{"compound": "PdAg", "space_group": "P-6m2", "method": "DFT (PBEsol)", "entropy S at T = 298.15 K [J/(mol K)]": 75.42}
{"compound": "Mn2As3", "space_group": "C2/m", "method": "r2SCAN meta-GGA", "energy above the hull (EAH) [meV/atom]": 65, "cohesive energy per atom [eV per atom]": 3.31, "DOS(E_F) [per eV per atom]": 0.27, "Sommerfeld constant without mass enhancement [mJ/(mol K²)]": 3.20, "crystallographic density D_x [g/cm3]": 6.03}
{"compound": "Ag3Cu4F12", "space_group": "C2/m", "method": "r2SCAN+U", "energy above the hull (EAH) [meV/atom]": 20, "DOS(E_F) [per eV per atom]": 0.57, "Sommerfeld constant without mass enhancement [mJ/(mol K²)]": 25.7, "crystallographic density D_x [g/cm3]": 5.41}
{"compound": "PaCuP2", "space_group": "I4/mmm", "method": "r2SCAN meta-GGA", "energy above the hull (EAH) [meV/atom]": 42, "cohesive energy per atom [eV per atom]": 5.12, "DOS(E_F) [per eV per atom]": 0.68, "Sommerfeld constant without mass enhancement [mJ/(mol K²)]": 6.36, "crystallographic density D_x [g/cm3]": 8.74, "ΔE_f with SOC [eV per atom]": -0.870}